{"compound": "CaPdIn3", "space_group": "I4mm", "method": "DFT (r2SCAN)", "nearest neighbours (Pd–In) [Å]": 2.62, "nearest neighbours (Ca–Pd) [Å]": 3.33}
{"compound": "Ti8RhBi2", "space_group": "No. 12", "method": "DFT (r2SCAN)", "volume [Å³ per atom]": 18.0}